DFT results

According to r2SCAN+rVV10, C32H16I2N8Sn in P-1 has a volume of 12 Å³ per atom.
According to DFT-PBEsol, substitutional Al on the Co site in Y2CoAg in P4/mmm (1 of 8 replaced) has a lattice constant a of 3.389 Å, a lattice constant c of 7.231 Å, a mean distance from the doped site to its 8 nearest neighbours of 2.992 Å and a change in volume per atom of 1.453 %.
According to DFT (r2SCAN), Dy2Rh3Ge5 in Ibam has a nearest neighbours (Rh–Ge) of 2.37 Å and a nearest neighbours (Dy–Ge) of 2.96 Å.
At the r2SCAN+rVV10 level, Pt3Sn(111) in contact with MgF2(101) (remark: this method failed a lab check: a work of adhesion's change between two substrates) shows a work of separation of 0.62 J/m², a work of adhesion (at most twice the metal's surface energy) of 0.62 J/m² and a contact angle of 130 degrees.
According to DFT (r2SCAN), CsIF4 in I4/mcm has a nearest neighbours (I–F) of 2.04 Å and a nearest neighbours (Cs–F) of 3.07 Å.
According to DFT (r2SCAN), LaAu4Ga2Al in R-3m has a reflectance (450 nm) of 59 %, a reflectance (550 nm) of 63 %, a reflectance (633 nm) of 64 % and a reflectance (650 nm) of 65 %.
According to DFT (r2SCAN), Sr4Cu3Mn2O4Se4 in C222 has a volume of 17 Å³ per atom.
According to DFT (r2SCAN), rubidium hexafluorobismuthate in P4_2/mcm has a hole mass (in the ab plane) of 44 m_e and a hole mass (along c) of 8.8 m_e.